Simulation summary

A two-dimensional crystal of Zr2S3Se was studied in HSE06 hybrid DFT, where its electron effective mass equals 0.46 m_e.
C6H20CuNiO16 (P-1, no. 2) was studied in r2SCAN+U+rVV10, where its occupation n_3d per Cu atom equals 9.2, its occupied Cu 3d band centre relative to the VBM equals -1.94 eV, its occupation n_3d per Ni atom equals 8.2, its occupied Ni 3d band centre relative to the VBM equals -3.03 eV, its occupation n_1s per H atom equals 0.4 and its occupied H 1s band centre relative to the VBM equals -7.36 eV.
YCrTiO6 (Cc) was studied in r2SCAN+U, where its effective density of states at the valence band edge at 300 K equals 2.9e+20 cm⁻³, its VB1–VB2 splitting in the spin channel of the VBM equals 0.01 eV and its energy separation between the spin-up and spin-down valence-band maxima equals 0.71 eV.
Ti2Sn(PO4)3 (R-3c, no. 167) was studied in r2SCAN+U, where its VBM offset between the two spin channels equals 2.19 eV and its E_CBM(opposite spin) − E_CBM equals 1.18 eV.